Computed values

compound & space group & functional & electrostatic potential step across the monolayer [eV] & geometric thickness of one layer (without vdW radii) [Å] & repeat distance per layer in the bulk [Å] & shortest interatomic distance between layers [Å] \\
\hline
GdBiCuO4 & I4mm & r2SCAN+rVV10 & 2.86 & 4.16 & 6.20 & 2.94 \\